DFT results

- Mg3Au3Zn2 (#71): DFT-r2SCAN Au–Zn nearest-neighbor distance 2.65 Å, Mg–Au nearest-neighbor distance 2.80 Å
- Fe2Co3Ni4 (#12): DFT-r2SCAN Co–Ni nearest-neighbor distance 2.43 Å, Fe–Co nearest-neighbor distance 2.44 Å
- TiFeRhIn (#216): DFT-r2SCAN Fe–In nearest-neighbor distance 2.70 Å, Rh–In nearest-neighbor distance 2.70 Å, Ti–Fe nearest-neighbor distance 2.70 Å
- GdNiC2 (Amm2): DFT-r2SCAN shortest C–C bond length 1.36 Å, Ni–C nearest-neighbor distance 1.94 Å, Gd–C nearest-neighbor distance 2.67 Å